* CaCdC2O6 (space group R-3): PBE+D3 hole conductivity effective mass (directional harmonic mean) 2.027 m0
* Li8SnO6 (space group R-3): DFT-LDA (remark: doubtful) hole conductivity effective mass (directional harmonic mean) 1.892 m0